First-principles data

Ba2CdPuO6 (P21/c) / r2SCAN+U / atomic volume 15.8 Å³/atom